Calculated properties

Formula  Symmetry  System  Method  Remark  Bulk modulus B_0 [GPa]
hafnium copper antimonide (Hf5CuSb3)  P63/mcm, no. 193  -  r2SCAN+rVV10  -  137
Sc3HfSb4  Cmmm  -  r2SCAN+rVV10  -  80
HfZrCoNi  Amm2  -  SevenNet-0 (machine-learned potential)  -  136
barium tin germanide (BaSnGe)  P3m1, no. 156  -  DFT-r2SCAN  -  42
zirconium tantalum carbide (ZrTaC2)  P-3m1, no. 164  superlattice with a 3 + 3 repeat  DFT-PBEsol  -  287
lanthanum aluminum germanide (La2Al2Ge)  Cmcm, no. 63  -  DFT-r2SCAN  -  67
AlAg  P-3m1  2 + 2 superlattice  PET-MAD-S 1.6 (machine-learned potential)  -  93
Sc3SbSe2  C2/c, no. 15  -  r2SCAN+rVV10  -  82
lutetium tantalum niobium selenide (Lu2TaNbSe8)  P2, no. 3  -  PET-MAD-S 1.6 (machine-learned potential)  doubtful: the cell is unstable against strain in DFT  69
Hg3Cu6Sb4S12  R3, no. 146  -  DFT-r2SCAN  -  58
cesium lanthanum molybdenum oxide (CsLaMo2O8)  P-3m1, no. 164  -  MACE-MPA-0 (machine-learned potential)  -  22
barium erbium selenide (BaEr2Se4)  Pnma, no. 62  -  r2SCAN+rVV10  -  60